First-principles data

We ran DFT (r2SCAN) on the (10$\bar{1}$1) surface of Ni$_{3}$S$_{8}$ (R$\bar{3}$, no. 148) (slab: large) and found that its E$_{ad}$ of H using r²SCAN is -0.40 eV, its r²SCAN adsorption energy of OOH is 4.11 eV and its r²SCAN adsorption energy difference ΔE_H − ΔE_OOH is -4.51 eV.

When the (10$\bar{1}$0) surface of delta-MoN (P6$_{3}$mc, no. 186) is calculated with DFT (r2SCAN), the E$_{ad}$ of H using r²SCAN is -0.72 eV, the r²SCAN adsorption energy of OH is -1.71 eV and the r²SCAN adsorption energy difference ΔE_H − ΔE_OH is 0.99 eV.

We ran DFT (r2SCAN) on the (0001) surface of Fe$_{3}$MnNb$_{2}$ (P6$_{3}$/mmc, no. 194) and found that its E$_{ad}$ of H using r²SCAN is -0.825 eV.